First-principles data

Hg1 O6 Pt3 (Cmmm, orthorhombic) by DFT (PBEsol) => lowest optical phonon at the zone centre (negative if imaginary) 71.00 cm⁻¹, mean lattice thermal conductivity at 300 K 31.25 W/(m K), mean lattice thermal conductivity at 300 K with a single isotope of each element 31.71 W/(m K)
Co7 Ni1 Ti4 (P2/m, monoclinic), 20 GPa by CHGNet 0.3.0 (machine-learned potential) => lowest optical phonon at the zone centre (negative if imaginary) -128.6 cm⁻¹
As1 Bi1 Lu4 P1 Sb1 (P2/m, monoclinic) by HSE06 hybrid DFT => lowest optical phonon at the zone centre (negative if imaginary) 58.51 cm⁻¹
Hf2 Mo1 (Cmcm, orthorhombic), fixed Ta2Mo cell by r2SCAN meta-GGA => lowest optical phonon at the zone centre (negative if imaginary) 77.38 cm⁻¹
Al3 Ga1 N2 Sb2 (P3m1, trigonal) by HSE06 hybrid DFT => lowest optical phonon at the zone centre (negative if imaginary) -32.50 cm⁻¹
C1 N2 Ru2 Ti1 (I4/mmm, tetragonal) by PET-OMat-S (machine-learned potential) => lowest optical phonon at the zone centre (negative if imaginary) -313.3 cm⁻¹
Ca2 Hf3 O8 (C2/m, monoclinic) by DFT (PBEsol) => lowest optical phonon at the zone centre (negative if imaginary) 86.18 cm⁻¹, mean electronic relative permittivity 3.903, long-wavelength refractive index (mean over directions) 1.976
Br1 O4 Sb2 Tl1 (P4/mmm, tetragonal) by MACE-MPA-0 (machine-learned potential) => lowest optical phonon at the zone centre (negative if imaginary) 40.16 cm⁻¹
Ag1 Au1 Zr2 (Pmmm, orthorhombic) by HSE06 hybrid DFT (remark: doubtful: it relaxed to a cell whose proportions differ from the given one's by over 8%) => lowest optical phonon at the zone centre (negative if imaginary) 79.37 cm⁻¹
zinc orthogermanate (Cmmm, orthorhombic), fixed Zn2SnO4 cell by HSE06 hybrid DFT => lowest optical phonon at the zone centre (negative if imaginary) -121.0 cm⁻¹
Cu1 Nb1 (P6_3/mmc, hexagonal) by HSE06 hybrid DFT => lowest optical phonon at the zone centre (negative if imaginary) 135.6 cm⁻¹
Mg1 Ni2 Zn3 (P6/mmm, hexagonal), fixed MgPd2Zn3 cell by DFT (PBEsol) => lowest optical phonon at the zone centre (negative if imaginary) 60.56 cm⁻¹
Rh2 Ru1 Ta1 (P4/mmm, tetragonal) by HISS => lowest optical phonon at the zone centre (negative if imaginary) 135.2 cm⁻¹
Ge1 P3 Sb1 Si1 Zn2 (P1, triclinic), fixed Zn2SnSiSbP3 cell by DFT (PBEsol) => lowest optical phonon at the zone centre (negative if imaginary) 82.61 cm⁻¹
Ba2 Bi4 Ca1 Cu4 Sr1 (C2/m, monoclinic) by SevenNet-0 (machine-learned potential) => lowest optical phonon at the zone centre (negative if imaginary) 23.99 cm⁻¹
As2 B1 In2 Sb1 (Imm2, orthorhombic) by PET-OMat-S+D3(BJ) (machine-learned potential) => lowest optical phonon at the zone centre (negative if imaginary) 48.63 cm⁻¹, mean lattice thermal conductivity at 300 K 12.86 W/(m K), mean lattice thermal conductivity at 300 K with a single isotope of each element 12.93 W/(m K)
K3ClBr2 (P-3m1), at 0.5 GPa by r2SCAN meta-GGA => lowest optical phonon at the zone centre (negative if imaginary) 62.29 cm⁻¹, mean electronic relative permittivity 2.416, long-wavelength refractive index (mean over directions) 1.554, birefringence (extraordinary less ordinary index) -0.002
Al2 Ga2 N3 P1 (P3m1, trigonal), (0001)-plane biaxial strain: +1.6% by r2SCAN meta-GGA => lowest optical phonon at the zone centre (negative if imaginary) 80.31 cm⁻¹
hafnium diantimonide (I4/mcm, tetragonal) by HSEsol => lowest optical phonon at the zone centre (negative if imaginary) 54.88 cm⁻¹
Ge2 Si1 Sn2 (R3m, rhombohedral), 2 GPa by r2SCAN meta-GGA => lowest optical phonon at the zone centre (negative if imaginary) 31.23 cm⁻¹
Au1 Nb1 Ti1 (P-3m1, trigonal) by PET-OMAD-S (machine-learned potential) => lowest optical phonon at the zone centre (negative if imaginary) 91.31 cm⁻¹
C1 N1 Nb1 V1 (P-6m2, hexagonal) by PET-OMat-S (machine-learned potential) => lowest optical phonon at the zone centre (negative if imaginary) 119.9 cm⁻¹
S3 Se1 Zn4 (P-4m2, tetragonal), 4 GPa by HSE06 hybrid DFT => lowest optical phonon at the zone centre (negative if imaginary) 65.38 cm⁻¹
Ba1 Na1 Sb1 (F-43m, cubic) by DFT (PBEsol) => lowest optical phonon at the zone centre (negative if imaginary) 112.0 cm⁻¹, mean lattice thermal conductivity at 300 K 1.769 W/(m K), mean lattice thermal conductivity at 300 K with a single isotope of each element 1.774 W/(m K)